| formula | symmetry | case | method | remark | result |
|---|---|---|---|---|---|
| ordered ZnSe0.75S0.25 | P-43m, cubic | Se interstitial (Se(i)) | HSE06 | - | E(+2/+1) - E_VBM 0.17 eV; E_CBM - E(+2/+1) 2.41 eV; E(+1/0) - E_VBM 0.52 eV; E_CBM - E(+1/0) 2.06 eV |
| MoO3(100) on cubic GeTe(100) | - | - | r2SCAN+rVV10 | - | work of separation 0.47 J m-2; shortest nearest-neighbor distance across the interface 1.89 Å; dipole potential step across the interface 2.24 eV |
| C12H8CdI2N4O | P2_1, monoclinic | - | r2SCAN+rVV10 | - | E_form -0.07 eV atom⁻¹ |
| CaRuGe | P4/nmm, tetragonal | - | r2SCAN | - | average interband contribution to Im(ε) in the 800–2500 nm range 21 |
| Zr3RhPd2Zn3 | P-62m | - | r2SCAN | - | ħω_p (intraband, unscreened) 3.05 eV; minimum principal-axis bare plasma energy ħω_p,min 2.87 eV; position of the lowest plasmon resonance 13.92 eV; solar absorptivity of the opaque material 43 %; VLT (10 nm film) 21 %; width of the hyperbolic frequency range 0.00 eV |
| La2CuGaAl6 | P4mm, tetragonal | - | r2SCAN | - | theoretical energy band gap 0.00 eV |
| Sr5SiO4Br6 | C2/c | - | r2SCAN | - | average Bader charge of Sr 1.63 e; average Bader charge of Si 3.28 e; average Bader charge of O -1.63 e; average Bader charge of Br -0.81 e |
| Rb2PdOSe | Imm2 | - | HSE06 | - | min. optical phonon freq. at Γ (imag. as negative) 46.40 1/cm |
| RbBSe3 | P21/c | Br on Se's site, site 4e at 0.04 0.69 0.86, in the growth that favours it most | r2SCAN+rVV10 with HSE06 band edges | - | formation energy (EF = Eg/2) 1.50 eV |
| B11 TiAg | P4/nmm, tetragonal | - | r2SCAN | - | dip position in the reflection spectrum 500 nm; R at the reflectance dip 60 % |
| Sr2Ti6O13 | C2/m, monoclinic | O 1s XPS peak, reference: IrO2, in space group 136 | r2SCAN | - | initial-state term of the binding energy shift ΔEB -0.25 eV |
| FePt4Ag | P4/mmm | - | r2SCAN | - | Fermi-level density of states g(EF) in the presence of SOC 0.67 per eV per atom |
| Mg8RuAu2 | Immm | - | r2SCAN | - | bulk modulus 68 GPa |
| Ca2Ir5InB2 | P4/mbm, tetragonal | - | r2SCAN | - | real part of the relative permittivity at 633 nm 4.9; ε″(633 nm) 17 |
| Rb2K2OI2 | I4/mmm, tetragonal | Te dopant on an I site (TeI), defect formation energy minimized over growth conditions | r2SCAN+rVV10 with HSE06 band edges | further charges may be stable | formation energy (EF = Eg/2) 0.39 eV |
| Cu4FeGe2S7 | C2, monoclinic | - | HSE06 | - | theoretical direct gap Eg^dir 1.85 eV |
| Y4ZnGa3 | P4/mmm, tetragonal | - | r2SCAN | - | electronic DOS at the Fermi energy 0.47 per eV per atom |
| NaP | P2_12_12_1, orthorhombic | interstitial H (H(i)), defect formation energy minimized over growth conditions | r2SCAN with HSE06 band edges | - | E_f(q = +1, EF = E_VBM) 0.58 eV; E_f(q = -1, EF = E_VBM) 2.61 eV |
| Pb2CdO2Cl2 | C2/m | - | r2SCAN+rVV10 | - | in-plane electron mass 0.41 m₀; m*_DOS (electrons) 0.87 m₀; conduction band effective density of states Nc at 300 K 2e+19 per cm³; splitting between the lowest and second-lowest conduction bands 0.52 eV; effective hole mass 1.6 m₀; in-plane hole effective mass 1.5 m₀ |
| Cu2MgSnTe4 | I-4, tetragonal | - | HSE06 + SOC | - | Seebeck coefficient along a at zero doping and T = 300 K -288 μV K⁻¹; Seebeck coefficient along a at zero doping and T = 600 K -178 μV K⁻¹; Seebeck coefficient along a at zero doping and T = 900 K -124 μV K⁻¹; undoped thermopower at 300 K with ∇T along c -156 μV K⁻¹; undoped thermopower at 600 K with ∇T along c -49 μV K⁻¹; undoped thermopower at 900 K with ∇T along c 28 μV K⁻¹ |
| CsH5P2O6 | C2/c, monoclinic | negative charge carriers (e⁻) | HSE06 + SOC | - | Seebeck coefficient at 600 K and a carrier concentration of 1e+18 cm⁻³ -675 μV K⁻¹; Seebeck coefficient at 600 K and a carrier concentration of 1e+19 cm⁻³ -477 μV K⁻¹; Seebeck coefficient at 600 K and a carrier concentration of 1e+20 cm⁻³ -283 μV K⁻¹; Seebeck coefficient at 600 K and a carrier concentration of 1e+21 cm⁻³ -109 μV K⁻¹ |
| La6Al2GeS14 | P3, trigonal | - | r2SCAN | - | elastic stiffness C15 2.1 GPa |
| Pd5TlTe2 | I4/mmm, tetragonal | - | r2SCAN+rVV10 | - | average volume per atom 20.3 A^3/atom |
| Cu2Mn3O8 | C2, monoclinic | - | r2SCAN+U | - | average atomic basin volume of copper from Bader analysis 10.2 Å^3; average atomic basin volume of manganese from Bader analysis 6.6 Å^3; average atomic basin volume of oxygen from Bader analysis 11.5 Å^3 |